Computed values

## PtSrP (P213, #198)
DFT (r2SCAN) results
absorptive part of the interband relative permittivity at 3 eV: 10
absorptive part of the interband relative permittivity at 5 eV: 5.3

## InCu6Ge (Pmm2, #25)
DFT (r2SCAN) results
absorptive part of the interband relative permittivity at 3 eV: 11
absorptive part of the interband relative permittivity at 5 eV: 6.9

## Sn4Ag2Sr3 (C2/m, #12)
DFT (r2SCAN) results
absorptive part of the interband relative permittivity at 3 eV: 15
absorptive part of the interband relative permittivity at 5 eV: 5.2

## MgCu2 (Fd-3m)
DFT (r2SCAN) results
absorptive part of the interband relative permittivity at 3 eV: 6.0
absorptive part of the interband relative permittivity at 5 eV: 4.5

## V6GeSb (Pm-3)
DFT (r2SCAN) results
absorptive part of the interband relative permittivity at 0.5 eV: 67
absorptive part of the interband relative permittivity at 0.75 eV: 48
absorptive part of the interband relative permittivity at 1 eV: 42
absorptive part of the interband relative permittivity at 1.25 eV: 47
absorptive part of the interband relative permittivity at 1.5 eV: 37
absorptive part of the interband relative permittivity at 2 eV: 31

## Co3TiH (Pm-3m, #221)
DFT (r2SCAN) results
absorptive part of the interband relative permittivity at 3 eV: 27
absorptive part of the interband relative permittivity at 5 eV: 6.2

## Ni3Ga7 (Im-3m)
DFT (r2SCAN) results
absorptive part of the interband relative permittivity at 0.5 eV: 35
absorptive part of the interband relative permittivity at 0.75 eV: 33
absorptive part of the interband relative permittivity at 1 eV: 39
absorptive part of the interband relative permittivity at 1.25 eV: 33
absorptive part of the interband relative permittivity at 1.5 eV: 29
absorptive part of the interband relative permittivity at 2 eV: 29

## In3Ag2RhY3 (P-62m, #189)
DFT (r2SCAN) results
absorptive part of the interband relative permittivity at 3 eV: 10
absorptive part of the interband relative permittivity at 5 eV: 6.3

## Pd3Ca2Sb4 (I4/mmm, #139)
DFT (r2SCAN) results
absorptive part of the interband relative permittivity at 3 eV: 8.0
absorptive part of the interband relative permittivity at 5 eV: 6.5

## Hg2HF6 (C2/m, #12)
DFT (r2SCAN) results
absorptive part of the interband relative permittivity at 0.5 eV: 0.00
absorptive part of the interband relative permittivity at 0.75 eV: 0.01
absorptive part of the interband relative permittivity at 1 eV: 0.83
absorptive part of the interband relative permittivity at 1.25 eV: 1.2
absorptive part of the interband relative permittivity at 1.5 eV: 0.66
absorptive part of the interband relative permittivity at 2 eV: 0.28

## Sc2MgPt4Zn (R-3m)
DFT (r2SCAN) results
absorptive part of the interband relative permittivity at 0.5 eV: 90
absorptive part of the interband relative permittivity at 0.75 eV: 36
absorptive part of the interband relative permittivity at 1 eV: 12
absorptive part of the interband relative permittivity at 1.25 eV: 7.8
absorptive part of the interband relative permittivity at 1.5 eV: 7.5
absorptive part of the interband relative permittivity at 2 eV: 4.5

## AgCa2Ge2 (C2/m, #12)
DFT (r2SCAN) results
absorptive part of the interband relative permittivity at 0.5 eV: 10
absorptive part of the interband relative permittivity at 0.75 eV: 9.4
absorptive part of the interband relative permittivity at 1 eV: 7.7
absorptive part of the interband relative permittivity at 1.25 eV: 9.7
absorptive part of the interband relative permittivity at 1.5 eV: 12
absorptive part of the interband relative permittivity at 2 eV: 12